crystal, space group, theory, result
MgHfCo2, P4/mmm, DFT-r2SCAN, unit cell volume 58.48 Å³; number of formula units Z 1
CaCu3O4, Pm-3n, DFT-HSE06, conventional cell volume 172.0 Å³; number of formula units Z 2; volume per atom 10.75 Å³